First-principles data

| formula | symmetry | system | method | result |
|---|---|---|---|---|
| zinc-blende boron monophosphide | F-43m, No. 216 | - | r2SCAN meta-GGA | max. principal κL (300 K, BTE, r2SCAN) 469.91 W/(m·K) |
| MgCd4Se5 | I-4 | - | r²SCAN+rVV10 | max. principal κL (300 K, BTE, r2SCAN) 4.50 W/(m·K) |
| ScSbS3 | Pnma, No. 62 | temperature: 300 | r²SCAN+rVV10 | max. principal κL (300 K, BTE, r2SCAN) 5.41 W/(m·K); average lattice thermal conductivity κL at room temperature without isotope scattering (Boltzmann transport equation, r2SCAN) 2.72 W/(m·K); four-phonon contribution to the total scattering rate of heat-carrying phonons at room temperature (BTE, r2SCAN) 10.7 %; thermal-conductivity-weighted median phonon mean free path at room temperature from r2SCAN BTE calculations 13.6 nm; lattice thermal conductivity along the a axis at room temperature from the Boltzmann transport equation with r2SCAN 1.55 W/(m·K); lattice contribution to the thermal conductivity along b at room temperature (Boltzmann transport, r2SCAN meta-GGA) 5.41 W/(m·K) |
| CoAl(BO3)2 | R-3, No. 148 | temperature: 300, grain: 20 | r2SCAN meta-GGA | max. principal κL (300 K, BTE, r2SCAN) 51.08 W/(m·K); average lattice thermal conductivity κL at room temperature without isotope scattering (Boltzmann transport equation, r2SCAN) 48.23 W/(m·K); four-phonon contribution to the total scattering rate of heat-carrying phonons at room temperature (BTE, r2SCAN) 2.0 %; thermal-conductivity-weighted median phonon mean free path at room temperature from r2SCAN BTE calculations 64.7 nm; lattice thermal conductivity along the a axis at room temperature from the Boltzmann transport equation with r2SCAN 51.08 W/(m·K); lattice contribution to the thermal conductivity along b at room temperature (Boltzmann transport, r2SCAN meta-GGA) 51.08 W/(m·K) |
| InAlSb2 | I-42d, No. 122 | temperature: 300 | r²SCAN+rVV10 | max. principal κL (300 K, BTE, r2SCAN) 15.51 W/(m·K); average lattice thermal conductivity κL at room temperature without isotope scattering (Boltzmann transport equation, r2SCAN) 15.00 W/(m·K); four-phonon contribution to the total scattering rate of heat-carrying phonons at room temperature (BTE, r2SCAN) 14.9 %; thermal-conductivity-weighted median phonon mean free path at room temperature from r2SCAN BTE calculations 671.8 nm; lattice thermal conductivity along the a axis at room temperature from the Boltzmann transport equation with r2SCAN 15.51 W/(m·K); lattice contribution to the thermal conductivity along b at room temperature (Boltzmann transport, r2SCAN meta-GGA) 15.51 W/(m·K) |
| Na2Sr2Si5O13 | P-1, No. 2 | temperature: 300 | r2SCAN meta-GGA | max. principal κL (300 K, BTE, r2SCAN) 2.02 W/(m·K); average lattice thermal conductivity κL at room temperature without isotope scattering (Boltzmann transport equation, r2SCAN) 1.60 W/(m·K); four-phonon contribution to the total scattering rate of heat-carrying phonons at room temperature (BTE, r2SCAN) 23.0 %; thermal-conductivity-weighted median phonon mean free path at room temperature from r2SCAN BTE calculations 5.1 nm; lattice thermal conductivity along the a axis at room temperature from the Boltzmann transport equation with r2SCAN 2.01 W/(m·K); lattice contribution to the thermal conductivity along b at room temperature (Boltzmann transport, r2SCAN meta-GGA) 1.20 W/(m·K) |
| dibismuth triselenide | R-3m, No. 166 | - | r²SCAN+rVV10 | max. principal κL (300 K, BTE, r2SCAN) 2.66 W/(m·K) |
| LiMg2AlS4 | I-42m, No. 121 | temperature: 300 | r2SCAN meta-GGA | max. principal κL (300 K, BTE, r2SCAN) 21.09 W/(m·K); average lattice thermal conductivity κL at room temperature without isotope scattering (Boltzmann transport equation, r2SCAN) 18.83 W/(m·K); four-phonon contribution to the total scattering rate of heat-carrying phonons at room temperature (BTE, r2SCAN) 9.5 %; thermal-conductivity-weighted median phonon mean free path at room temperature from r2SCAN BTE calculations 102.4 nm; lattice thermal conductivity along the a axis at room temperature from the Boltzmann transport equation with r2SCAN 17.08 W/(m·K); lattice contribution to the thermal conductivity along b at room temperature (Boltzmann transport, r2SCAN meta-GGA) 17.08 W/(m·K) |